Simulation summary

We ran PBEsol on MoNi3 (Pmmn) (remark: doubtful) and found that its absorption index k at 193 nm is 2.036.
We ran LDA on filled beta-cristobalite-type TaCsN2 and found that its absorption index k at 193 nm is 0.935.